Computed values

Calculations on vysotskite (PdS) (P42/m) with LAK yield a cell volume of 296.3 Å³ and a number of formula units Z of 8. Calculations on LaMo₂Si₂C (P4/mmm) with r²SCAN yield a volume of the conventional unit cell (6 atoms) of 98.28 Å³. With r²SCAN, we obtain for SrTi₂H₆ (Cmcm) a cell volume (Z = 4) of 528.1 Å³. Calculations on Rh7Al (Fm-3m) with r²SCAN yield a cell volume V (Z = 4) of 438.3 Å³ and a volume per atom of 13.70 Å³. With r²SCAN, we obtain for Cs2BaCdHgS4 (Cm) a conventional cell volume of 585.4 Å³ and a number of formula units Z of 2. Calculations on MoIr4Rh2Ga (P4/mmm) with r²SCAN+D3(BJ) yield a unit cell volume (8 atoms) of 111.9 Å³. With r²SCAN+D3(BJ)-ATM, we obtain for SrRh₂Zn (R3̄m) a volume of the conventional unit cell (hexagonal axes, Z = 3) of 262.8 Å³ and a volume per atom of 21.90 Å³. With r²SCAN, we obtain for ZrIn₂ (I4₁/amd) a unit cell volume of 531.4 Å³, a number of atoms in the cell of 24 and a volume per atom of 22.14 Å³. With r²SCAN, we obtain for ZrF₄ (Fdd2) a volume of the unit cell (40 atoms) of 588.6 Å³. Calculations on La₄Ti₃O₁₂ (R3̄) with PET-OMAD-S (machine-learned potential) (remark: doubtful: this method may have relaxed the cell to another structure than the given one) yield a unit-cell volume (hexagonal axes) of 729.2 Å³ and a number of formula units Z of 3. Calculations on Na2CaBi2O5 (P1) with r²SCAN+rVV10 yield a unit cell volume (Z = 1) of 146.1 Å³. Calculations on CdSnO₂ (P4mm) with SevenNet-0+D3(BJ) (machine-learned potential) yield a volume of the unit cell (Z = 1) of 62.24 Å³ and a volume per atom of 15.56 Å³.